First-principles data

r2SCAN+U predicts that tetragonal Mg₆ZnMnO₈ [P4/mmm] has an E_above_hull of 27 meV per atom and a calculated density of 4.26 g/cm³. r2SCAN+rVV10 predicts that La2PdGa3 [Pmc21] has an atomic volume of 22.1 Å^3/atom. r2SCAN+rVV10 predicts that tetragonal Mo₂NiCo [P4/mmm] (lattice parameters set to Mo₂RhCo values) has an electronic density of states near the Fermi level (within about 0.2 eV) of 0.801 states/eV per atom, a spin polarization P close to the Fermi level of 16.40 % and a largest single-site spin moment (m_max) of 1.428 μB. DFT (r2SCAN) predicts that hexagonal Sc₃CrAl₃Si₂ [P-62m] has a ⟨q_Bader⟩(Sc) of 1.48 e, a ⟨q_Bader⟩(Cr) of -1.34 e, a ⟨q_Bader⟩(Al) of 0.65 e and a ⟨q_Bader⟩(Si) of -2.52 e. r2SCAN+rVV10 with HSE06 band edges predicts that the N_Se defect in orthorhombic ordered W₀.₅Mo₀.₅Se₂ [Cmm2] (4e site (0, 0.38, 0.83)) has an unpaired-electron count n_unp at a net charge of 0 of 1 and an unpaired-electron count n_unp at a net charge of -1 of 0.00. DFT (r2SCAN) gives monoclinic SrMg₃In [P2₁/m] a mean Sr Bader volume of 24.6 Å3, a mean Mg Bader volume of 20.1 Å3 and a mean In Bader volume of 58.0 Å3. r2SCAN+rVV10 predicts that Ge substituting for As (next to 4 In) in In3GaPAs3 [P1] (1 in 12) has a substitution energy of 1.55 eV. DFT (r2SCAN) predicts that CaHfGe2O7 [C2] has a Vzz(Ca) of 5.51 ×10²¹ V/m², an asymmetry parameter of the electric field gradient at Ca of 0.61, an unsigned quadrupole coupling constant (QCC) of Ca of 5.44 MHz, a highest nuclear quadrupole resonance frequency of calcium of 1.12 MHz, a Vzz(Hf) of -14.3 ×10²¹ V/m² and an asymmetry parameter of the electric field gradient at Hf of 0.69. DFT (r2SCAN) gives monoclinic Li₃OsO₄ [P2/c] an E_above_hull of 9 meV per atom, a cohesion energy of 4.82 eV atom⁻¹, a calculated density of 6.33 g/cm³ and a heat of formation with spin-orbit effects included of -1.798 eV atom⁻¹. r2SCAN+SOC predicts that CoPdAu [P4/nmm] has a m_orb(Co) for M ∥ c of 0.083 μB, a m_orb(Pd) for M ∥ c of 0.022 μB, an orbital moment of Co for a-axis magnetisation of 0.063 μB and an orbital moment of Pd for a-axis magnetisation of 0.024 μB. DFT (r2SCAN) predicts that monoclinic ZrTi₂Ni₂Pd₂As₄ [Pm] has a Zr 4d PDOS at EF (states/eV/Zr atom) of 0.26, a Ti 3d PDOS at EF (states/eV/Ti atom) of 0.47, a Ni 3d PDOS at EF (states/eV/Ni atom) of 0.19, a Pd 4d PDOS at EF (states/eV/Pd atom) of 0.087, an As 4s PDOS at EF (states/eV/As atom) of 0.005 and an As 4p PDOS at EF (states/eV/As atom) of 0.072. hybrid DFT (HSE06) predicts that monoclinic MgBe₂Se₃ [Cc] has a calculated band gap of 3.53 eV.